DFT results

## KCrP<sub>2</sub>Se<sub>5</sub>S<sub>2</sub> (space group C2)
r2SCAN+rVV10 results
ΔE<sub>f</sub>: -0.57 eV atom⁻¹

## ZrSn2S3Se3 (space group P3m1), +0.75% uniaxial strain along [11-20]
PET-MAD-S 1.6+D3(BJ) (machine-learned potential) results
V/N: 24.5 A^3/atom

## Ba<sub>2</sub>ZnSeO<sub>6</sub> (space group Fm-3m), -1.2% uniaxial strain along [001]
HSE results
theoretical band gap E<sub>g</sub>: 1.43 eV

## LiMnO<sub>4</sub>·3H<sub>2</sub>O (space group P6<sub>3</sub>mc)
r2SCAN+rVV10 results
second-order elastic constant C<sub>11</sub>: 65.4 GPa
second-order elastic constant C<sub>12</sub>: 24.0 GPa
second-order elastic constant C<sub>13</sub>: 13.0 GPa
second-order elastic constant C<sub>33</sub>: 38.5 GPa
second-order elastic constant C<sub>44</sub>: 13.5 GPa

## Pm-3m VIr3(110) on Fm-3m PbSe(110)
r2SCAN+rVV10 results
minimum distance across the interface d<sub>min</sub>: 2.48 Å

## RbK2LiPb4 (space group Cmcm)
r2SCAN + SOC results
VB spin splitting: 0.00 meV
valence-band linear Rashba/Dresselhaus spin-splitting coefficient: 0.00 eV Å
spin splitting Δ<sub>CB</sub>: 0.00 meV
conduction band spin splitting parameter α<sub>c</sub>: 0.00 eV Å

## Ba<sub>2</sub>MnO<sub>3</sub> (space group C2/c), neutral Mn vacancy defect (VMn), Mn-rich
r2SCAN+U results
E<sub>f</sub>: 2.90 eV

## interface between VH<sub>2</sub> and 3C-SiC (110)
r2SCAN with HSE06 band edges results
remark: this method failed its lab check
electron injection barrier: 0.33 eV
hole injection barrier: 1.89 eV

## KDyS<sub>2</sub> (space group R-3m)
r2SCAN and r2SCAN+rVV10 results
low-frequency dielectric constant: 11.0

## Be<sub>2</sub>Sn<sub>2</sub>As<sub>3</sub>P (space group C2), interstitial H (H<sub>i</sub>)
r2SCAN with HSE06 band edges results
zero-phonon line for electron capture in charge state 0: 0.77 eV
lattice relaxation energy for electron capture by the 0 charge state: 0.29 eV
average vibrational quantum for electron capture by a centre of charge 0: 88 meV
classical barrier height E<sub>b</sub> for radiationless electron capture at defect charge 0: 0.20 eV
luminescence peak if a centre of charge 0 captures an electron radiatively: 0.48 eV
luminescence band width at 300 K for capture of an electron by the defect with charge 0: 0.39 eV

## La8RhIr3Au3 (space group R-3m)
r²SCAN results
spectral width of the indefinite-permittivity range: 0.00 eV
absorptive part ε<sub>2</sub> of the interband dielectric function averaged from 800 to 2500 nm: 29

## K<sub>4</sub>Y<sub>3</sub>ThS<sub>8</sub> (space group R-3m)
r2SCAN+rVV10 results
EFG tensor eigenvalue V<sub>zz</sub> for Y: 1.61 ×10²¹ V/m²
Y quadrupolar asymmetry parameter η<sub>Q</sub>: 0.88
EFG tensor eigenvalue V<sub>zz</sub> for Th: 11.3 ×10²¹ V/m²
Th quadrupolar asymmetry parameter η<sub>Q</sub>: 0.00
modulus of the thorium nuclear quadrupole coupling e²Qq/h: 846 MHz
highest pure quadrupole resonance frequency of thorium: 254 MHz

## HoAlF<sub>6</sub> (space group Fm-3m)
r2SCAN shifted to the HSE06 gap results
photon energy hν at the 10 per micron onset of direct absorption: 10.79 eV
direct optical absorption coefficient α at λ = 589 nm: 0.00 per μm
ideal solar conversion efficiency of a 0.5 micron thick PV cell without phonon-assisted absorption: 0.0 %

## RbAuSe (space group Cmcm), +1% biaxial strain in the (001) plane
HSE results
theoretical band gap E<sub>g</sub>: 2.68 eV

## AlB2-type CaSi2 (space group P6/mmm), (10-11) surface
r²SCAN results
surface formation energy: 0.47 J/m^2

## AlSe<sub>2</sub> (space group C2/m)
HSE results
theoretical min. direct gap: 1.81 eV
theoretical E<sub>g</sub> (with SOC): 1.69 eV